Simulation summary

When CdCu2Rb2Cl6 (space group C2/m, no. 12) is calculated with HSE06 hybrid DFT, the computed band gap is 2.67 eV.